First-principles data

Crystal & Symmetry & Theory & Remark & Result \\
\hline
SrYO2 & Pca21 & DFT (r2SCAN) & - & volume of the conventional unit cell (64 atoms) 1359 Å³ \\
Zr$_4$C$_3$N & Pm$\bar{3}$m, cubic & DFT (LDA) & - & volume of the conventional unit cell 98.56 Å³; number of atoms in the cell 8; volume per atom 12.32 Å³ \\
BAl$_2$As$_3$ & P3m1, trigonal & DFT (LDA) & - & volume of the conventional unit cell (Z = 1) 116.1 Å³ \\
ordered Ga$_{0.25}$Al$_{0.75}$As & P2/m, monoclinic & GFN1-xTB (tight binding) & doubtful: it relaxed to a cell whose proportions differ from the given one's by over 8% & volume of the conventional unit cell (8 atoms) 139.5 Å³ \\